| Compound | Theory | Remark | Result |
|---|---|---|---|
| vertical PtSeTe/MoTeS heterostructure of monolayers | r²SCAN+rVV10 with HSE06 band edges | unreliable, as it has next to no gap | CBO (PtSeTe relative to MoTeS) 0.846 eV |
| vertical PtTeSe/PtTeS heterostructure of monolayers | r²SCAN+rVV10 with HSE06 band edges | - | CBO (PtTeSe relative to PtTeS) 0.570 eV |
| vertical HfS3/WSi2N4 heterostructure of monolayers | r²SCAN+rVV10 with HSE06 band edges | - | CBO (HfS3 relative to WSi2N4) -1.661 eV |
| vertical WSi2N4/W0.5Mo0.5Se2 heterostructure of monolayers | r²SCAN+rVV10 with HSE06 band edges | - | CBO (WSi2N4 relative to W0.5Mo0.5Se2) 0.686 eV |
| vertical W0.25Mo0.75Se2/PtTeS heterostructure of monolayers | r²SCAN+rVV10 with HSE06 band edges | - | CBO (W0.25Mo0.75Se2 relative to PtTeS) 1.36 eV |
| vertical MoSi2N4/SnS2 heterostructure of monolayers | r²SCAN+rVV10 with HSE06 band edges | - | CBO (MoSi2N4 relative to SnS2) 1.35 eV |
| Cu2WS4 on BiOBr | r²SCAN+rVV10 with HSE06 band edges | - | CBO (Cu2WS4 relative to BiOBr) 0.961 eV |